Calculated properties

r2SCAN meta-GGA gives Sc3Au4Ge2Si2 (Immm) a cell volume V of 393.8 Å³ and a number of atoms in the cell of 22.
r2SCAN meta-GGA predicts that V2NiAl2B2 (Cmmm, orthorhombic) has a cell volume V (Z = 2) of 148.6 Å³ and a volume per atom of 10.61 Å³.
HSE06 hybrid DFT gives CPN3 (I212121, orthorhombic) a cell volume V (20 atoms) of 362.0 Å³.
r2SCAN meta-GGA predicts that RbWCl6 (R-3m) has a cell volume V (hexagonal axes) of 674.3 Å³ and a number of atoms in the cell of 24.
GFN1-xTB (tight binding) predicts that InGa4P5 (R3m) has a cell volume V (hexagonal axes, 30 atoms) of 689.7 Å³.
r²SCAN+rVV10 predicts that Pb2HgS3 (C2/m, monoclinic) has a cell volume V (12 atoms) of 301.1 Å³ and a volume per atom of 25.09 Å³.
MACE-MPA-0 (machine-learned potential) gives RuAl2N3 (Pmmn) a cell volume V (12 atoms) of 106.0 Å³.
r2SCAN meta-GGA gives Sr2HfAlO6 (Fm-3m, cubic) a cell volume V of 494.0 Å³, a number of atoms in the cell of 40 and a volume per atom of 12.35 Å³.
r²SCAN+U gives Y3NiO6 (R-3, rhombohedral) a cell volume V (hexagonal axes, Z = 6) of 804.6 Å³.
r²SCAN+rVV10 gives LaGe3 (Cmcm, orthorhombic) a cell volume V (16 atoms) of 367.0 Å³ and a volume per atom of 22.94 Å³.
PET-OMat-S (machine-learned potential) gives MgY2Sc (P4mm, tetragonal) a cell volume V (4 atoms) of 112.2 Å³.
r2SCAN meta-GGA predicts that Na5CoH8 (Cmmm, orthorhombic) has a cell volume V (28 atoms) of 362.3 Å³ and a volume per atom of 12.94 Å³.